DFT results

Al2 Au2 Eu1 (space group #129) by r²SCAN → bulk modulus K 89 GPa
LaYIn2 (space group Pmmm) by r²SCAN → bulk modulus K 55 GPa